Computed values

[DFT (r2SCAN)] Ti3Ta3GeSi2 in P-62m: unit cell volume = 142.7 Å³, number of formula units Z = 1, volume per atom = 15.86 Å³
[PET-MAD-S 1.6 (machine-learned potential)] Pb2SiGe2 in Cm: unit cell volume = 578.4 Å³, number of atoms in the cell = 20
[DFT (PBEsol)] ThRh3 in Pm-3m: unit cell volume (Z = 1) = 67.44 Å³, volume per atom = 16.86 Å³
[DFT (r2SCAN)] Zr3In2Pb3C2 in R-3m: unit cell volume (hexagonal axes) = 642.0 Å³, number of atoms in the cell = 30